Simulation summary

Task: estimate the r2SCAN+U result for Np<sub>3</sub>ScK<sub>4</sub>O<sub>12</sub> in C2/m.
Answer: field gradient Vzz (Sc) 0.93 ×10²¹ V/m², field gradient's asymmetry (Sc) 0.42, quadrupole coupling size (Sc) 4.92 MHz and highest NQR line (Sc) 1.04 MHz

Task: estimate the r2SCAN+rVV10 result for SbP<sub>5</sub> in Cm.
Answer: elastic constant (C46) 5.7 GPa

Task: estimate the PET-OMAD-S (machine-learned potential) result for PbTi<sub>4</sub>N<sub>2</sub> in Cmcm.
Answer: volume 13.3 Å³ per atom

Task: estimate the r²SCAN result for Al<sub>8</sub>Cu<sub>4</sub>Nd in I4/mmm.
Answer: bulk modulus 111 GPa

Q: What does r2SCAN+rVV10 give for the (102) surface of ZrSnSe3 in Pnma?
A: The surface energy is 0.27 J/m².

Task: estimate the r2SCAN+rVV10 result for TaMnS<sub>4</sub> in P2/m.
Answer: sizes of spin moments (with spin-orbit coupling, Mn) 3.53 μB and net spin moment (with spin-orbit coupling) 3.84 μB per formula unit

Q: What does r²SCAN give for FeTa<sub>8</sub> in I4/mmm?
A: The shear modulus is 51.4 GPa, the Young's modulus is 142 GPa, the Poisson ratio is 0.38, the density is 16.1 g/cm³, the hydrostatic bulk modulus is 193 GPa and the universal anisotropy index is 0.14.

Q: What does r²SCAN give for In<sub>5</sub>Ba in P6/mmm?
A: The permittivity at 633 nm (ε1) is -20 and the permittivity at 633 nm (ε2) is 17.